Compound & Space group & Functional & Carbon adatom adsorption energy E$_{ad}$ predicted by an ML potential on its own relaxed structure [eV] \\
\hline
(11-20) ThCu$_2$Sn surface & P6$_3$/mmc, no. 194 & PET-MAD, on a structure that it relaxed and DFT didn't & 1.77 \\